Calculated properties

compound  space group  theory  result
Gd3Pt2Tl3  P-62m, no. 189  r2SCAN meta-GGA  density of states at the Fermi level with spin-orbit coupling 0.51 per eV per atom
Zr3CSb  Cmcm, no. 63  r2SCAN meta-GGA  density of states at the Fermi level with spin-orbit coupling 0.45 per eV per atom
Pd5Te7  C2/m, no. 12  r2SCAN meta-GGA  density of states at the Fermi level with spin-orbit coupling 0.51 per eV per atom
Ac2Au3Al4Sn  P-4m2, no. 115  r2SCAN meta-GGA  density of states at the Fermi level with spin-orbit coupling 0.37 per eV per atom
La2AgSnSe5  Cmc21, no. 36  r²SCAN+rVV10  density of states at the Fermi level with spin-orbit coupling 0.34 per eV per atom
GdCuI  C2/m, no. 12  r²SCAN+rVV10  density of states at the Fermi level with spin-orbit coupling 0.19 per eV per atom
Cu3Sn4  R-3m, no. 166  r2SCAN meta-GGA  density of states at the Fermi level with spin-orbit coupling 0.33 per eV per atom
VCr2Pt9  P4/mmm  r2SCAN meta-GGA  density of states at the Fermi level with spin-orbit coupling 1.15 per eV per atom; atomisation energy per atom including spin-orbit effects 5.22 eV/atom